the interface between amorphous SiO2 and GaN(0001) was studied in r2SCAN with HSE06 band edges (remark: a learned potential made the glass; doubtful; this method missed its lab check), where its photoemission threshold equals 6.21 eV. Within MACE-MPA-0 (machine-learned potential), β-Ni4Mo is found to have an elastic constant C44 of 125.2 GPa, a Poisson's ratio (Hill average) of 0.319, a longitudinal speed of sound in a polycrystal of 6.057 km/s, a transverse speed of sound in a polycrystal of 3.122 km/s and an elastic Debye temperature of 457.6 K.